Simulation summary

Calculations on NpMnTl2Te4 (space group P2/m, monoclinic) with HSE06 yield a calculated E_g of 0.00 eV.

With r²SCAN, we obtain for PtSi2 (space group Pnnm, orthorhombic) a calculated E_g of 0.00 eV.

Calculations on CsTlS2H2 (space group I4/m, tetragonal) with HSE06 yield a calculated E_g of 2.83 eV.

With HSE06, we obtain for Y6Te3Se2 (space group R-3m) a calculated E_g of 0.00 eV.

Calculations on Ca3EuSb2O (space group I4mm) with HSE06 yield a calculated E_g of 0.92 eV.

With HSE06, we obtain for AlSc3Te6 (space group R-3, rhombohedral) a calculated E_g of 0.78 eV.

With HSE06, we obtain for IrSnS4 (space group C2/m, monoclinic) a calculated E_g of 0.00 eV.

Calculations on NbCu3S3Se (space group R3m, rhombohedral) with LAK yield a calculated E_g of 1.83 eV.

With evGW0@r2SCAN, we obtain for ordered AlTeBr0.25Cl0.25I0.5 (space group P1, triclinic) a calculated E_g of 3.70 eV.

With r²SCAN, we obtain for Pu2Sc2CBi2 (space group I4/mmm, tetragonal) a calculated E_g of 0.00 eV.

Calculations on Cu2LaSi2 (space group I4/mmm, tetragonal) with r²SCAN yield a calculated E_g of 0.00 eV. Experimentally, it has a band gap of 0 eV (ThCr2Si2 type, a metal, no gap).

Calculations on BiS (space group P-3m1, trigonal) (under +2.4% shear between [1-100] and [0001]) with r²SCAN yield a calculated E_g of 0.00 eV.

With HSE06, we obtain for Ba2PuO6H (space group P1, triclinic) a calculated E_g of 3.18 eV.

Calculations on InTi2Sb3 (space group P-4m2, tetragonal) with HSE06 yield a calculated E_g of 0.00 eV.

With HSE06, we obtain for MgYbSi (space group Pnma, orthorhombic) a calculated E_g of 0.00 eV.

With r2SCAN+rVV10, we obtain for Sr6IrZn (space group C2/m) a calculated E_g of 0.00 eV.